Computed values

rVV10 gives SnGeSc2S5 (R3m) a ρ of 3.515 g/cm^3, an average distance from each atom to its closest neighbor of 2.558 Å, a lattice parameter along the a axis of 3.756 Å, a c-axis length of 51.22 Å and a ⟨d⟩ from the Sc site to its 6 NNs of 2.626 Å. r2SCAN meta-GGA predicts that TiZr$_2$ (#63) has a NN Zr–Ti separation of 2.99 Å.